Calculated properties

orthorhombic Li8GdCu (Pmma, No. 51) was studied in r2SCAN, where its density equals 2.16 g/cm³, its energy above competing phases equals 38 meV/atom, its cohesive energy equals 2.05 eV/atom and its states at Fermi level equals 0.48 per eV per atom.
Within LDA, NaZnAs (P4/nmm) is found to have a volume of 19.0 Å³ per atom.